| Crystal | Space group | Functional | Result |
|---|---|---|---|
| intermetallic Ni4CuAl2 | P2_1/m | r²SCAN | average Bader charge of Ni -0.83 e; average Bader charge of Cu -0.50 e; average Bader charge of Al 1.91 e |
| copper indium hafnium telluride (CuInHfTe3) | P2_1/m | r2SCAN+rVV10 | average Bader charge of Cu 0.14 e; average Bader charge of In 0.58 e; average Bader charge of Hf 1.80 e; average Bader charge of Te -0.84 e |
| intermetallic LaMg11Cu | C2/m | r²SCAN | average Bader charge of La 1.07 e; average Bader charge of Cu -4.98 e |
| CeNaP4O12 | P2_1/c | r2SCAN+U | average Bader charge of Na 0.91 e; average Bader charge of Ce 2.37 e; average Bader charge of P 3.88 e; average Bader charge of O -1.57 e |
| intermetallic CuAg2Ga8 | Immm | r²SCAN | average Bader charge of Cu -0.43 e; average Bader charge of Ag -0.31 e; average Bader charge of Ga 0.13 e |
| Pd2Pt3Ag | P4/mmm | r²SCAN | average Bader charge of Pd 0.15 e; average Bader charge of Pt -0.18 e; average Bader charge of Ag 0.25 e |
| TaOSe | P2_1/c | r2SCAN+rVV10 | average Bader charge of Ta 2.07 e; average Bader charge of O -1.28 e; average Bader charge of Se -0.79 e |
| lithium yttrium vanadium oxide (Li4Y3VO8) | C2 | r2SCAN+U | average Bader charge of Li 0.90 e; average Bader charge of Y 2.16 e; average Bader charge of V 1.94 e; average Bader charge of O -1.50 e |
| PaDyPo4 | Imm2 | r2SCAN+rVV10 | average Bader charge of Dy 1.63 e; average Bader charge of Pa 1.64 e; average Bader charge of Po -0.82 e |
| defect chalcopyrite CdIn2Se4 | I-4 | r2SCAN+rVV10 | average Bader charge of Cd 0.78 e; average Bader charge of In 1.12 e; average Bader charge of Se -0.76 e |
| lithium strontium rhenium nitride (LiSr2ReN4) | P2_1/m | r²SCAN | average Bader charge of Li 0.88 e; average Bader charge of Sr 1.52 e; average Bader charge of Re 2.17 e; average Bader charge of N -1.53 e |
| BaH4I2O10·2H2O | C2/c | r²SCAN | average Bader charge of Ba 1.73 e; average Bader charge of H 0.64 e; average Bader charge of I 3.59 e; average Bader charge of O -1.17 e |
| Y4Co7Si6 | Im-3m | r²SCAN | average Bader charge of Y 1.68 e; average Bader charge of Co -0.55 e; average Bader charge of Si -0.48 e |
| gold tin antimonide (Au5SnSb2) | P2_1/m | r²SCAN | average Bader charge of Au -0.40 e; average Bader charge of Sn 0.81 e; average Bader charge of Sb 0.60 e |
| intermetallic Ti5WIn2 | I4/mmm | r²SCAN | average Bader charge of Ti 0.87 e; average Bader charge of W -2.36 e; average Bader charge of In -0.99 e |
| zirconium manganese germanide (ZrMn6Ge6) | P6/mmm | r²SCAN | average Bader charge of Zr 1.56 e; average Bader charge of Mn 0.26 e; average Bader charge of Ge -0.52 e |
| intermetallic Ca2Pd5Ga2Al | P4/mbm | r²SCAN | average Bader charge of Ca 1.38 e; average Bader charge of Pd -0.96 e; average Bader charge of Ga 0.26 e; average Bader charge of Al 1.54 e |
| potassium rhenium oxide (K4ReO4) | C2/m | r²SCAN | average Bader charge of K 0.82 e; average Bader charge of Re 1.75 e; average Bader charge of O -1.26 e |
| C22H22O4 | P-1 | r2SCAN+rVV10 | average Bader charge of C 0.16 e; average Bader charge of H 0.06 e; average Bader charge of O -1.19 e |
| intermetallic NbAl | Cmmm | r²SCAN | average Bader charge of Nb 0.06 e; average Bader charge of Al -0.06 e |
| C7H10ClN | Pca2_1 | r2SCAN+rVV10 | average Bader charge of C 0.02 e; average Bader charge of H 0.18 e; average Bader charge of N -1.19 e; average Bader charge of Cl -0.75 e |
| intermetallic BaLaPd2Zn2 | P-3m1 | r²SCAN | average Bader charge of Ba 1.23 e; average Bader charge of La 1.49 e; average Bader charge of Pd -1.15 e; average Bader charge of Zn -0.20 e |
| intermetallic Zr6PdGa | Pm-3 | r²SCAN | average Bader charge of Zr 0.62 e; average Bader charge of Pd -2.12 e; average Bader charge of Ga -1.63 e |
| intermetallic Au6InGa2 | C2/c | r²SCAN | average Bader charge of Au -0.38 e; average Bader charge of In 0.83 e; average Bader charge of Ga 0.74 e |
| tungsten rhodium iridium boride (W2RhIr2B5) | Imm2 | r²SCAN | average Bader charge of W 1.21 e; average Bader charge of Rh -0.43 e; average Bader charge of Ir -0.49 e; average Bader charge of B -0.20 e |
| Ba8As4Br3Cl | R-3m | r2SCAN+rVV10 | average Bader charge of Ba 1.36 e; average Bader charge of As -1.87 e; average Bader charge of Br -0.85 e; average Bader charge of Cl -0.88 e |
| bismuth gallium telluride (BiGa2Te4) | I4/m | r2SCAN+rVV10 | average Bader charge of Bi 0.64 e; average Bader charge of Ga 0.69 e; average Bader charge of Te -0.50 e |
| CoNiSi | Pnma | r²SCAN | average Bader charge of Co -0.29 e; average Bader charge of Ni -0.12 e; average Bader charge of Si 0.41 e |
| IrPSe | Pca2_1 | r²SCAN | average Bader charge of Ir 0.04 e; average Bader charge of P 0.21 e; average Bader charge of Se -0.25 e |
| tantalum niobium gallium carbide (TaNbGaC) | P-6m2 | r²SCAN | average Bader charge of Ta 1.36 e; average Bader charge of Nb 1.26 e; average Bader charge of Ga -0.68 e; average Bader charge of C -1.94 e |
| intermetallic MgHfRhPd | F-43m | r²SCAN | average Bader charge of Mg 1.58 e; average Bader charge of Hf 1.68 e; average Bader charge of Rh -1.77 e; average Bader charge of Pd -1.49 e |
| Rb6OTe2 | P-3m1 | r2SCAN+rVV10 | average Bader charge of Rb 0.75 e; average Bader charge of O -1.50 e; average Bader charge of Te -1.49 e |